Calculated properties

With HSE06 + SOC, we obtain for electrons in Cd3Zn2TeSe4 (Imm2) a highest power factor over relaxation time (300 K) of 1.3 ×10¹⁰ W/(m K² s), a highest power factor over relaxation time (600 K) of 3.7 ×10¹⁰ W/(m K² s) and a highest power factor over relaxation time (900 K) of 6.6 ×10¹⁰ W/(m K² s).